optB88-vdW predicts that HfZrTi₂V₂Ru₂ [#115] has a total magnetic moment per formula unit of 0.00 μB. r2SCAN+rVV10 predicts that Al₂₃O₇ [#156] has a magnetic moment of 0.00 μB per formula unit. r2SCAN meta-GGA predicts that ThAgPO [#129] has a total spin moment per formula unit of 0.00 μB. r2SCAN meta-GGA gives CaIr₄Ga₂ [#136] a magnetic moment of 0.00 μB per formula unit. DFT (PBE) predicts that SbAsO4 [P21/m] has a magnetic moment of 0.00 μB/formula unit. r2SCAN-L predicts that Co₂CuAl [#225] (remark: another spin order may be lower) has a M_tot of 1.29 μB per formula unit. r2SCAN meta-GGA predicts that CaFeSi2O6 [C2/c] (remark: in its own antiferromagnetic order) has a magnetic moment per formula unit of 0.00 μB. r2SCAN meta-GGA predicts that Sc₂OsZn [#225] has a total magnetic moment per formula unit of 0.00 μB.